Calculated properties

Q: What does r2SCAN+rVV10 give for the (001) surface of PdAlF7 (P21/c)?
A: The surface ionisation energy I at the semilocal level is 10.19 eV and the surface semilocal EA is 9.28 eV.

Q: What does r2SCAN+rVV10 give for C8H12Cl2CuN6 (P21/c)?
A: The distance to the convex hull is 230 meV atom⁻¹, the cohesive energy per atom is 4.46 eV/atom and the calculated density is 1.77 g/cm^3.

Q: What does r2SCAN+U give for NiTa2O6 (Pbcn)?
A: The volume magnetization μ0M is 0.23 T.

Q: What does r2SCAN give for orthorhombic Rh2IrGa4 (Cmmm)?
A: The volume per atom is 14.9 Å3/atom.

Task: estimate the r2SCAN+rVV10 result for CsGdZnS3 (Cmcm).
Answer: electron effective mass for density of states calculations 1.7 m₀, effective density of states in the conduction band at room temperature 5.3e+19 per cm³, E(next same-spin CB) − E(lowest CB) 0.02 eV, effective mass of a hole (m*h) 1.1 m₀, density of states effective mass of holes 1.9 m₀ and valence-band effective DOS at room temperature 6.6e+19 per cm³

Q: What does r2SCAN give for tetragonal Hf2MoTl (P4/mmm)?
A: The volume per atom is 20.1 Å3/atom.

Q: What does r2SCAN+rVV10 give for rhombohedral Sc7NBr12 (R-3)?
A: The volume per atom is 24.3 Å3/atom.

Task: estimate the optPBE-vdW result for the (11-20) surface of Au5CuSn6 (P-31m) (7.4 Å film) (remark: doubtful: it includes the strain energy of another functional's geometry).
Answer: specific surface energy 0.70 J/m2

Task: estimate the r2SCAN result for cubic Ag3Bi4O12 (Im-3).
Answer: free-carrier plasma energy without interband screening 1.93 eV, solar absorptance of an opaque sample 64 %, visible light transmittance of a 10 nm film 59 % and mean imaginary part of the interband dielectric function from 800 to 2500 nm 14

Task: estimate the r2SCAN+rVV10 result for the Pd (001)–TiO2-terminated BaTiO3 (001) interface.
Answer: equilibrium interface separation deq 2.11 Å

Q: What does r2SCAN+rVV10 give for rhombohedral CaLa4Y3Te8 (R-3m)?
A: The R(450 nm) is 14 %, the R(550 nm) is 14 %, the R(633 nm) is 29 % and the R(650 nm) is 31 %.

Task: estimate the r2SCAN+rVV10 result for amorphous In2O3–Ga2O3–ZnO–SnO2 (29.8 mol% In2O3, 22.9 mol% Ga2O3, 29 mol% ZnO, 18.3 mol% SnO2) (remark: a learned potential made the glass).
Answer: mass density (ρ) 6.21 g/cm^3

Task: estimate the r2SCAN+rVV10 with HSE06 band edges result for W(110) on LaPO4(010) (monazite structure).
Answer: barrier height ΦBn 3.19 eV

Task: estimate the r2SCAN result for tetragonal Mg4Zr3 (I4/mmm).
Answer: volume per atom 22.6 Å3/atom

Task: estimate the r2SCAN+rVV10 result for orthorhombic RuOF2 (Immm).
Answer: enthalpy of formation -1.65 eV/atom

Task: estimate the OFR2 result for hexagonal Cu6In2BiSb (P-6m2).
Answer: volume per atom 17.6 Å3/atom